First-principles data

CaZn2As2 [P-3m1], electrons / r2SCAN + SOC (remark: The undoped crystal's own electrons and holes change the coefficient by 10 μV/K or more up to 10¹⁸ per cm³ at 900 K, and the second set's often at heavier doping and lower temperature too. Those values hang on the gap, and on giving electrons and holes the same relaxation time. r2SCAN usually makes a gap too narrow. HSE06 gives these bands a gap of 1.18 eV) / max. power factor/τ (Seebeck magnitude ≥ 100 μV/K, T = 300 K) 14 ×10¹⁰ W/(m K² s)
Mg<sub>2</sub>Ga<sub>2</sub>Se<sub>2</sub>S<sub>3</sub> [#164], electron transport / HSE06 + SOC / maximum PF/τ at 300 K 7.0 ×10¹⁰ W/(m K² s) / maximum PF/τ at 600 K 22 ×10¹⁰ W/(m K² s) / maximum PF/τ at 900 K 42 ×10¹⁰ W/(m K² s)
Na<sub>2</sub>BaMg(PO<sub>4</sub>)<sub>2</sub> [#147], holes / r2SCAN + SOC / maximum PF/τ at 300 K 24 ×10¹⁰ W/(m K² s) / maximum PF/τ at 600 K 30 ×10¹⁰ W/(m K² s) / maximum PF/τ at 900 K 30 ×10¹⁰ W/(m K² s)
α-Sr<sub>2</sub>P<sub>2</sub>O<sub>7</sub>, electron transport / HSE06 + SOC / maximum PF/τ at 300 K 2.9 ×10¹⁰ W/(m K² s) / maximum PF/τ at 600 K 8.4 ×10¹⁰ W/(m K² s) / maximum PF/τ at 900 K 15 ×10¹⁰ W/(m K² s)
BiInSe<sub>2</sub> [#160], holes / r2SCAN + SOC (remark: The undoped crystal's own electrons and holes change the coefficient by 10 μV/K or more up to 10¹⁸ per cm³ at 300 K, up to 10¹⁹ at 600 K and up to 10²⁰ at 900 K, and the second set's often at heavier doping and lower temperature too. Those values hang on the gap, and on giving electrons and holes the same relaxation time. r2SCAN usually makes a gap too narrow. HSE06 gives these bands a gap of 0.20 eV) / maximum PF/τ at 300 K 22 ×10¹⁰ W/(m K² s) / maximum PF/τ at 600 K 67 ×10¹⁰ W/(m K² s) / maximum PF/τ at 900 K 110 ×10¹⁰ W/(m K² s)
Ag<sub>2</sub>Bi<sub>2</sub>O<sub>2</sub>SeS [#99], electron transport / HSE06 + SOC / max. power factor/τ (Seebeck magnitude ≥ 100 μV/K, T = 300 K) 2.1 ×10¹⁰ W/(m K² s) / max. power factor/τ (Seebeck magnitude ≥ 100 μV/K, T = 600 K) 7.5 ×10¹⁰ W/(m K² s) / max. power factor/τ (Seebeck magnitude ≥ 100 μV/K, T = 900 K) 15 ×10¹⁰ W/(m K² s)
LiGaMo<sub>2</sub>O<sub>8</sub> [#2], holes / HSE06 + SOC (remark: The holes are so heavy that they may hop rather than move in bands, which the calculation assumes) / maximum PF/τ at 300 K 3.6 ×10¹⁰ W/(m K² s) / maximum PF/τ at 600 K 5.3 ×10¹⁰ W/(m K² s) / maximum PF/τ at 900 K 6.4 ×10¹⁰ W/(m K² s)
BiSe<sub>2</sub> [#12], electron transport / r2SCAN + SOC (remark: The undoped crystal's own electrons and holes change the coefficient by 10 μV/K or more up to 10¹⁸ per cm³ at 600 K and up to 10¹⁹ at 900 K, and the second set's often at heavier doping and lower temperature too. Those values hang on the gap, and on giving electrons and holes the same relaxation time. r2SCAN usually makes a gap too narrow. HSE06 gives these bands a gap of 0.70 eV) / max. power factor/τ (Seebeck magnitude ≥ 100 μV/K, T = 300 K) 6.4 ×10¹⁰ W/(m K² s)
Ga<sub>2</sub>SiSe [#122], electron transport / r2SCAN + SOC / max. power factor/τ (Seebeck magnitude ≥ 100 μV/K, T = 300 K) 15 ×10¹⁰ W/(m K² s) / max. power factor/τ (Seebeck magnitude ≥ 100 μV/K, T = 600 K) 60 ×10¹⁰ W/(m K² s)
NaGaCr<sub>2</sub>O<sub>8</sub> [#12], holes / r2SCAN + SOC / maximum PF/τ at 300 K 16 ×10¹⁰ W/(m K² s) / maximum PF/τ at 600 K 27 ×10¹⁰ W/(m K² s) / maximum PF/τ at 900 K 33 ×10¹⁰ W/(m K² s)
Ru<sub>3</sub>Al<sub>2</sub>Si<sub>3</sub> [#2], electron transport / r2SCAN + SOC (remark: The undoped crystal's own electrons and holes change the coefficient by 10 μV/K or more up to 10¹⁸ per cm³ at 300 K, up to 10²⁰ at 600 K and up to 10²⁰ at 900 K, and the second set's often at heavier doping and lower temperature too. Those values, of which some even have their sign reversed, hang on the gap, and on giving electrons and holes the same relaxation time. HSE06 gives these bands a gap of 0.60 eV) / maximum PF/τ at 300 K 11 ×10¹⁰ W/(m K² s) / maximum PF/τ at 600 K 21 ×10¹⁰ W/(m K² s) / maximum PF/τ at 900 K 25 ×10¹⁰ W/(m K² s)
Zr<sub>2</sub>O(AsO<sub>4</sub>)<sub>2</sub> [#12], electron transport / r2SCAN + SOC / maximum PF/τ at 300 K 17 ×10¹⁰ W/(m K² s) / maximum PF/τ at 600 K 26 ×10¹⁰ W/(m K² s) / maximum PF/τ at 900 K 27 ×10¹⁰ W/(m K² s)